DFT results

GeRhSr₂ (space group R3m) was studied in r2SCAN+rVV10, where its layer thickness between outermost atomic planes equals 3.85 Å, its lattice strain on going from bulk to free-standing monolayer equals 2.0 %, its layer-to-layer distance in the crystal equals 8.20 Å and its d_min (interlayer, atom to atom) equals 4.75 Å.

Within r2SCAN+rVV10, NiSe₆Ta₂ (space group C2/m) is found to have a layer thickness between outermost atomic planes of 3.77 Å, a layer-to-layer distance in the crystal of 6.25 Å and a d_min (interlayer, atom to atom) of 3.55 Å.

Within r2SCAN+rVV10, In₂Se₆Ta₃ (space group P-6m2) is found to have a layer thickness between outermost atomic planes of 20.26 Å, a lattice strain on going from bulk to free-standing monolayer of 0.0 %, a layer-to-layer distance in the crystal of 23.90 Å and a d_min (interlayer, atom to atom) of 3.64 Å.

C₈H₈CuN₄NaO₂Se₄ (space group P2₁/c) was studied in r2SCAN+rVV10, where its layer thickness between outermost atomic planes equals 10.21 Å, its layer-to-layer distance in the crystal equals 7.77 Å and its d_min (interlayer, atom to atom) equals 2.02 Å.

AgGaP₂S₆ (space group C2) was studied in r2SCAN+rVV10, where its layer thickness between outermost atomic planes equals 3.27 Å, its lattice strain on going from bulk to free-standing monolayer equals 0.0 %, its layer-to-layer distance in the crystal equals 6.49 Å and its d_min (interlayer, atom to atom) equals 3.71 Å.

Within r2SCAN+rVV10, AuScTe2 (space group P21/c) is found to have a layer thickness between outermost atomic planes of 4.70 Å, a layer-to-layer distance in the crystal of 7.36 Å and a d_min (interlayer, atom to atom) of 3.92 Å.

C26H26Cd2N4O10 (space group P-1) was studied in r2SCAN+rVV10, where its layer thickness between outermost atomic planes equals 9.55 Å, its layer-to-layer distance in the crystal equals 7.58 Å and its d_min (interlayer, atom to atom) equals 1.71 Å.

HfTaTe₄ (space group P2/m) was studied in r2SCAN+rVV10, where its layer thickness between outermost atomic planes equals 3.58 Å, its lattice strain on going from bulk to free-standing monolayer equals 0.2 %, its layer-to-layer distance in the crystal equals 7.00 Å and its d_min (interlayer, atom to atom) equals 4.03 Å.